| Crystal | Symmetry | Method | Calculated VBM–CBM gap [eV] |
|---|---|---|---|
| LiV2O5 | #31 | HSE06 | 2.6 |